First-principles data

MgNi₅ in Cmmm, (010) facet, 10.7 Å film by PBEsol+DMFT => electronic specific heat coefficient Cel/T 119.64 mJ/(mol K²)
ScFeC₂ in P4/nmm by PBEsol+DMFT => electronic specific heat coefficient Cel/T 18.668 mJ/(mol K²)
NaTlFe2S4 in Cm by PBEsol+DMFT (remark: not the ground state) => electronic specific heat coefficient Cel/T 20.624 mJ/(mol K²)
Y2Ni4AlSi3 in P-4m2, +0.8% biaxial strain in the (001) plane by PBEsol+DMFT => electronic specific heat coefficient Cel/T 14.62 mJ/(mol K²)
Hf₂NbS₃Te₃ in P3m1 by PBEsol+DMFT => electronic specific heat coefficient Cel/T 15.120 mJ/(mol K²)
Ti₂AgAl₃ in Cmmm, +1.5% biaxial strain in the (010) plane by PBEsol+DMFT => electronic specific heat coefficient Cel/T 8.898 mJ/(mol K²)
CoRu₂Au in P4/mmm by PBEsol+DMFT => electronic specific heat coefficient Cel/T 28.716 mJ/(mol K²)
PtNi₂ in C2/m, (010) facet, 3.7 Å film by PBEsol+DMFT => electronic specific heat coefficient Cel/T 81.72 mJ/(mol K²)
VNiGa in I4mm, (110) facet, 7.5 Å film by PBEsol+DMFT => electronic specific heat coefficient Cel/T 12.918 mJ/(mol K²)
FeSi-type MnSi, +0.75% biaxial strain in the (001) plane by PBEsol+DMFT => electronic specific heat coefficient Cel/T 13.582 mJ/(mol K²); vs measured: unstrained MnSi (B20, P213): Sommerfeld coefficient 36 mJ/(mol K²) (helical magnetic state)
CrAl12, (001) film, about 8 Å thick, with Si for the outermost Al by PBEsol+DMFT => electronic specific heat coefficient Cel/T 16.72 mJ/(mol K²)
ZrNiCuSi₂ in I-4m2 by PBEsol+DMFT => electronic specific heat coefficient Cel/T 3.220 mJ/(mol K²)
Pd₄Au in Immm by PBEsol+DMFT => electronic specific heat coefficient Cel/T 21.825 mJ/(mol K²)
layered perovskite Sr₂VO₄, -0.5% biaxial strain in the (100) plane by PBEsol+DMFT => electronic specific heat coefficient Cel/T 34.503 mJ/(mol K²)
W₃Cr in Cmmm by PBEsol+DMFT => electronic specific heat coefficient Cel/T 6.208 mJ/(mol K²)
Nb in Fd-3m, (111) facet, 6.6 Å film by PBEsol+DMFT => electronic specific heat coefficient Cel/T 2.313 mJ/(mol K²)
MnCu₃Al₆ in P3m1 by PBEsol+DMFT => electronic specific heat coefficient Cel/T 27.08 mJ/(mol K²)
Sr2Cu2O5 in Pbam, -1.2% uniaxial strain along [100] by PBEsol+DMFT => electronic specific heat coefficient Cel/T 3.537 mJ/(mol K²)
LiCo₂Si in Fm-3m by PBEsol+DMFT => electronic specific heat coefficient Cel/T 4.736 mJ/(mol K²)
TiTa₃V₂N₆ in R32, on the lattice of TiTa3Nb2N6 by PBEsol+DMFT => electronic specific heat coefficient Cel/T 16.00 mJ/(mol K²)
TaWMoN₃ in R3 by PBEsol+DMFT => electronic specific heat coefficient Cel/T 7.638 mJ/(mol K²)
alpha-Ti in P6₃/mmc, +0.5% biaxial strain in the (11-20) plane by PBEsol+DMFT => electronic specific heat coefficient Cel/T 2.722 mJ/(mol K²); vs measured: unstrained Ti (hcp, P63/mmc): Sommerfeld coefficient 3.35 mJ/(mol K²) (specific heat)
W2Mo5Co in Pmmm by PBEsol+DMFT => electronic specific heat coefficient Cel/T 45.176 mJ/(mol K²)
BaCuSO in Pmmm by PBEsol+DMFT => electronic specific heat coefficient Cel/T 4.492 mJ/(mol K²)